{"compound": "ordered GeTe0.2Se0.8", "space_group": "C2/m, No. 12", "method": "HSE06 with spin–orbit coupling", "undoped σ/τ along the least conducting axis at 300 K [×10¹⁸ per Ω m s]": 0.0025, "undoped σ/τ along the least conducting axis at 600 K [×10¹⁸ per Ω m s]": 0.21, "undoped σ/τ along the least conducting axis at 900 K [×10¹⁸ per Ω m s]": 1.3}
{"compound": "As8Te9", "space_group": "R-3m", "method": "r2SCAN with spin–orbit coupling", "remark": "The undoped crystal's own electrons and holes change the coefficient by 10 μV/K or more up to 10¹⁹ per cm³ at 300 K, up to 10²⁰ at 600 K and up to 10²⁰ at 900 K, and the second set's often at heavier doping and lower temperature too. Those values, of which some even have their sign reversed, hang on the overlap, and on giving electrons and holes the same relaxation time. r2SCAN can close a real gap. HSE06 gives these bands no gap", "intrinsic a-axis conductivity normalised by the relaxation time τ at 300 K [×10¹⁸ per Ω m s]": 4.0, "intrinsic a-axis conductivity normalised by the relaxation time τ at 600 K [×10¹⁸ per Ω m s]": 9.0, "intrinsic a-axis conductivity normalised by the relaxation time τ at 900 K [×10¹⁸ per Ω m s]": 14, "c-axis electrical conductivity per relaxation time σ/τ of the undoped material at 600 K [×10¹⁸ per Ω m s]": 2.3}
{"compound": "SrZnHf2N4 (strontium zinc hafnium nitride)", "space_group": "Cmcm, No. 63", "method": "HSE06 with spin–orbit coupling", "intrinsic a-axis conductivity normalised by the relaxation time τ at 900 K [×10¹⁸ per Ω m s]": 0.00065, "relaxation-time-normalized electrical conductivity of the undoped crystal parallel to the b axis at 900 K [×10¹⁸ per Ω m s]": 0.00023, "c-axis electrical conductivity per relaxation time σ/τ of the undoped material at 900 K [×10¹⁸ per Ω m s]": 0.00022}
{"compound": "TbAgSe2 (terbium silver selenide)", "space_group": "I41md, No. 109", "method": "HSE06 hybrid DFT", "relaxation-time-normalized electrical conductivity of the undoped crystal at 900 K [×10¹⁸ per Ω m s]": 0.0010}
{"compound": "tetragonal WO3", "space_group": "P4/ncc", "method": "r2SCAN with spin–orbit coupling", "remark": "The undoped crystal's own electrons and holes change the coefficient by 10 μV/K or more up to 10¹⁸ per cm³ at 900 K, and the second set's often at heavier doping and lower temperature too. Those values hang on the gap, and on giving electrons and holes the same relaxation time. r2SCAN usually makes a gap too narrow. HSE06 gives these bands a gap of 2.33 eV", "relaxation-time-normalized electrical conductivity of the undoped crystal at 900 K [×10¹⁸ per Ω m s]": 0.0048}
{"compound": "TaS5 (tantalum sulfide)", "space_group": "P21/m, No. 11", "method": "r2SCAN with spin–orbit coupling", "remark": "The undoped crystal's own electrons and holes change the coefficient by 10 μV/K or more up to 10²¹ per cm³ at 300 K, up to 10²¹ at 600 K and up to 10²¹ at 900 K, and the second set's often at heavier doping and lower temperature too. Those values, of which some even have their sign reversed, hang on the overlap, and on giving electrons and holes the same relaxation time. r2SCAN can close a real gap. HSE06 gives these bands no gap", "ratio of electrical conductivity to relaxation time along the highest-conductivity axis at 300 K without doping [×10¹⁸ per Ω m s]": 360, "ratio of electrical conductivity to relaxation time along the highest-conductivity axis at 600 K without doping [×10¹⁸ per Ω m s]": 360, "ratio of electrical conductivity to relaxation time along the highest-conductivity axis at 900 K without doping [×10¹⁸ per Ω m s]": 350, "relaxation-time-normalized conductivity at 300 K (undoped, second-highest principal value) [×10¹⁸ per Ω m s]": 52, "relaxation-time-normalized conductivity at 600 K (undoped, second-highest principal value) [×10¹⁸ per Ω m s]": 54, "relaxation-time-normalized conductivity at 900 K (undoped, second-highest principal value) [×10¹⁸ per Ω m s]": 56}
{"compound": "La2ZnPdO6", "space_group": "P21/c", "method": "r2SCAN with spin–orbit coupling", "ratio of electrical conductivity to relaxation time along the highest-conductivity axis at 900 K without doping [×10¹⁸ per Ω m s]": 0.00052, "relaxation-time-normalized conductivity at 900 K (undoped, second-highest principal value) [×10¹⁸ per Ω m s]": 0.00045, "undoped σ/τ along the least conducting axis at 900 K [×10¹⁸ per Ω m s]": 0.00043}
{"compound": "CoSb2-type IrN2", "method": "r2SCAN with spin–orbit coupling", "remark": "The undoped crystal's own electrons and holes change the coefficient by 10 μV/K or more up to 10¹⁹ per cm³ at 600 K and up to 10²⁰ at 900 K, and the second set's often at heavier doping and lower temperature too. Those values hang on the gap, and on giving electrons and holes the same relaxation time. r2SCAN usually makes a gap too narrow. HSE06 gives these bands a gap of 1.10 eV", "ratio of electrical conductivity to relaxation time along the highest-conductivity axis at 300 K without doping [×10¹⁸ per Ω m s]": 0.00076, "ratio of electrical conductivity to relaxation time along the highest-conductivity axis at 600 K without doping [×10¹⁸ per Ω m s]": 0.20, "ratio of electrical conductivity to relaxation time along the highest-conductivity axis at 900 K without doping [×10¹⁸ per Ω m s]": 1.9, "relaxation-time-normalized conductivity at 300 K (undoped, second-highest principal value) [×10¹⁸ per Ω m s]": 0.00067, "relaxation-time-normalized conductivity at 600 K (undoped, second-highest principal value) [×10¹⁸ per Ω m s]": 0.14, "relaxation-time-normalized conductivity at 900 K (undoped, second-highest principal value) [×10¹⁸ per Ω m s]": 1.2}